First-principles data

With r2SCAN+SOC, we obtain for CaY₂HfAs₄ in P2/m a DOS within ~0.4 eV of EF of 0.127 states/eV per atom. With G0W0 from HSE06, we obtain for Cu₃HgMnSbO₆ in C2 (start: HSE06) a G₀W₀(HSE06) fundamental gap of 1.78 eV, a spin-conserving Eg^dir (G0W0/HSE06) of 1.88 eV, a spin splitting of the conduction band edge (HSE06+G0W0) of 0.00 eV and an energy separation between spin-up and spin-down valence band maxima from one-shot GW on HSE06 of 0.00 eV. Calculations on Mg₂Au₄InSn in R3̄m with r2SCAN yield a volume of 19.0 Å³/atom. With DD-RSH-CAM, we obtain for interstitial H in Mg4TeSe3 in R3m a transition level ε(+/−) measured from the VBM of 1.46 eV and a transition level ε(+/−) measured down from the CBM of 1.77 eV.